First-principles data

crystal	space group	case	theory	result
Fm-3m Mg2Si(110) on Pbam Bi2Al4O9(010)	-	-	r2SCAN+rVV10	work of separation 0.634 J/m²; shortest distance across 1.99 Å; interface dipole 1.12 eV
orthorhombic PdAg2S	Cmcm, No. 63	electron transport	HSE06 with spin–orbit coupling	highest power factor over relaxation time (300 K) 1.2 ×10¹⁰ W/(m K² s); highest power factor over relaxation time (600 K) 3.8 ×10¹⁰ W/(m K² s); highest power factor over relaxation time (900 K) 7.4 ×10¹⁰ W/(m K² s)
triclinic Li3Ni2Co2O8	P-1, No. 2	-	r2SCAN+U	electron density of states mass 6.2 m_e; effective density of conduction states at 300 K 3.8e+20 per cm³; distance to the next conduction band of its spin 0.02 eV; distance to the conduction bottom of the other spin 0.30 eV; hole mass 1.4 m_e; hole density of states mass 1.0 m_e
Si2BP	I-42d	-	DFT-r2SCAN	isochoric specific heat at 298 K 0.712 J/(g K)
tetragonal Y3Ni2Pd	P4/mmm, No. 123	-	DFT-r2SCAN	mean Bader basin volume (Y) 15.6 Å³; mean Bader basin volume (Ni) 23.1 Å³; mean Bader basin volume (Pd) 26.3 Å³
tetragonal SrMg2Au4	I4/mmm, No. 139	-	DFT-r2SCAN	interband ε2 (3 eV) 7.9; interband ε2 (5 eV) 4.3
wolframite-type magnesium tungstate	-	uniaxially strained by -0.75% along [100]	DFT-PBEsol	mean electron mass 2.25 electron masses
TiZn2Al	P4/mmm	-	DFT-r2SCAN	bulk modulus 116 GPa
tetragonal Mg7In	I4/mmm, No. 139	-	DFT-r2SCAN	shear modulus 23.5 GPa; Young's modulus 59.3 GPa; Poisson ratio 0.26; density 2.63 g/cm³; hydrostatic bulk modulus 41.7 GPa; universal anisotropy index 0.17
cubic SrNbO3	-	double counting: following, bands: pbesol, kelvin: 600	PBEsol+DMFT at 600 K	magnetic ions' share of the states at the poorer edge of the gap by DMFT, taken as 0 if there is no gap or a wide band sets it 0.00 %
trigonal Ba3PdTe2O9	P-3m1, No. 164	-	DFT-r2SCAN	bulk over shear modulus 2.09; longitudinal sound speed 5.46 km/s; transverse sound speed 2.95 km/s; mean sound speed 3.29 km/s; Debye temperature 399 K; minimum lattice thermal conductivity 1.0 W/(m K)
monoclinic Tl2NpBr2Cl4	C2/m, No. 12	-	r2SCAN+U	sizes of spin moments (with spin-orbit coupling, Np) 2.74 μB; net spin moment (with spin-orbit coupling) 2.88 μB per formula unit